Simulation summary

Formula, Symmetry, Method, Result
BeCu₃O₅Zn, No. 105, DFT-HSE06, volume of the unit cell (20 atoms) 203.2 Å³
L21 GeNi₂Zn, -, DFT-r2SCAN, volume of the conventional unit cell 188.8 Å³; number of atoms in the cell 16
NiAs-type SeTi, -, DFT-HSE06, volume of the unit cell (Z = 2) 66.58 Å³
Pt₅Y, No. 191, DFT (LDA), cell volume 104.1 Å³; number of atoms in the cell 6
ErNbO₄, No. 15, DFT-r2SCAN, volume of the unit cell (24 atoms) 288.0 Å³
BrCa₂CdI₅, No. 8, SevenNet-l3i5+D3(BJ) (machine-learned potential), unit cell volume 665.2 Å³; number of atoms in the cell 18; volume per atom 36.96 Å³
GeMn₈, No. 139, PET-OMat-S (machine-learned potential), cell volume 201.7 Å³; number of atoms in the cell 18
ZrAg3, Pm-3m, DFT-PBEsol, cell volume 73.53 Å³; number of formula units Z 1; volume per atom 18.38 Å³
As₃BiTi₂, No. 42, DFT-PBEsol, volume of the conventional unit cell 436.6 Å³; number of atoms in the cell 24
MgHgSi2As4, Ama2, DFT-PBEsol, unit-cell volume 764.7 Å³; number of atoms in the cell 32; volume per atom 23.90 Å³
BaBi2Ta2O9, I4/mmm, DFT-r2SCAN, unit cell volume 383.9 Å³; number of atoms in the cell 28
L12 FeNi₃, -, DFT-r2SCAN, volume of the unit cell (4 atoms) 43.40 Å³; volume per atom 10.85 Å³